Calculated properties

Formula  Symmetry  Case  Method  Remark  Result
Nb₅Se₄  I4/m, #87  (110) surface plane, 13.9 Å thick film  HSE03  doubtful: it includes the strain energy of another functional's geometry  surface formation energy 0.60 J/m^2
LaCuSi  P63/mmc  -  r2SCAN meta-GGA  -  average net Bader charge per La atom 1.55 e; average net Bader charge per Cu atom -0.50 e; average net Bader charge per Si atom -1.05 e